{"formula": "TaPd5", "sg": "P2/m", "xc": "PBEsol+DMFT", "Sommerfeld parameter γ [mJ/(mol K²)]": 6.648}
{"formula": "ZrTaNb6", "sg": "Amm2", "xc": "PBEsol+DMFT", "Sommerfeld parameter γ [mJ/(mol K²)]": 31.952}
{"formula": "ZrTiSe2Te2", "sg": "P3m1", "xc": "PBEsol+DMFT", "Sommerfeld parameter γ [mJ/(mol K²)]": 4.650}
{"formula": "LaFe2Al", "sg": "R-3m", "xc": "PBEsol+DMFT", "Sommerfeld parameter γ [mJ/(mol K²)]": 89.40}
{"formula": "cubic Laves phase TiCo2", "xc": "PBEsol+DMFT", "Sommerfeld parameter γ [mJ/(mol K²)]": 15.099}
{"formula": "TiNb2CN2", "sg": "I4/mmm", "xc": "PBEsol+DMFT", "Sommerfeld parameter γ [mJ/(mol K²)]": 5.412}
{"formula": "LiRu2Si", "sg": "Fm-3m", "xc": "PBEsol+DMFT", "Sommerfeld parameter γ [mJ/(mol K²)]": 10.544}
{"formula": "Ir8Cu", "sg": "I4/mmm", "case": "(110) surface, 5.7 Å film", "xc": "PBEsol+DMFT", "Sommerfeld parameter γ [mJ/(mol K²)]": 20.070}
{"formula": "Hf2CoNi6", "case": "slab cut parallel to the (001) plane, about 12 Å thick, orientation given in the ordered crystal's axes, with platinum in place of the outermost nickel", "xc": "PBEsol+DMFT", "Sommerfeld parameter γ [mJ/(mol K²)]": 36.216}
{"formula": "TaRh2Zn", "sg": "I4/mmm", "xc": "PBEsol+DMFT", "Sommerfeld parameter γ [mJ/(mol K²)]": 2.860}
{"formula": "TiFeB2", "sg": "Amm2", "xc": "PBEsol+DMFT", "Sommerfeld parameter γ [mJ/(mol K²)]": 34.752}
{"formula": "V5Mn6Si", "sg": "Cmmm", "xc": "PBEsol+DMFT", "Sommerfeld parameter γ [mJ/(mol K²)]": 40.85}
{"formula": "TiFe2Ga", "sg": "Fm-3m", "case": "+1.5% biaxial strain in the (001) plane", "xc": "PBEsol+DMFT", "Sommerfeld parameter γ [mJ/(mol K²)]": 25.392}
{"formula": "L12 PtPd3", "case": "(001) in-plane biaxial strain of -3%", "xc": "PBEsol+DMFT", "Sommerfeld parameter γ [mJ/(mol K²)]": 16.804}
{"formula": "MnAl2Ge", "sg": "Cmcm", "case": "(001) surface, 3.9 Å film", "xc": "PBEsol+DMFT", "Sommerfeld parameter γ [mJ/(mol K²)]": 11.480}
{"formula": "TiVFeCo", "sg": "F-43m", "case": "(001) in-plane biaxial strain of -0.8%", "xc": "PBEsol+DMFT", "Sommerfeld parameter γ [mJ/(mol K²)]": 31.928}
{"formula": "TaCoS5", "sg": "Cmcm", "xc": "PBEsol+DMFT", "Sommerfeld parameter γ [mJ/(mol K²)]": 12.201}
{"formula": "V2WB6", "sg": "P6/mmm", "xc": "PBEsol+DMFT", "Sommerfeld parameter γ [mJ/(mol K²)]": 10.206}
{"formula": "CoNi3Cu3", "sg": "R3m", "xc": "PBEsol+DMFT", "Sommerfeld parameter γ [mJ/(mol K²)]": 81.55}
{"formula": "Hf2V2C3", "sg": "C2/m", "xc": "PBEsol+DMFT", "Sommerfeld parameter γ [mJ/(mol K²)]": 7.798}
{"formula": "NbInSn", "sg": "Cmcm", "xc": "PBEsol+DMFT", "Sommerfeld parameter γ [mJ/(mol K²)]": 3.060}
{"formula": "NbIr", "sg": "P4/mmm", "case": "-1.6% biaxial strain in the (100) plane", "xc": "PBEsol+DMFT", "Sommerfeld parameter γ [mJ/(mol K²)]": 4.014}
{"formula": "Ni4AgCu", "sg": "Amm2", "xc": "PBEsol+DMFT", "Sommerfeld parameter γ [mJ/(mol K²)]": 105.78}
{"formula": "Ta3VPt8Ni4", "sg": "I222", "xc": "PBEsol+DMFT", "Sommerfeld parameter γ [mJ/(mol K²)]": 23.78}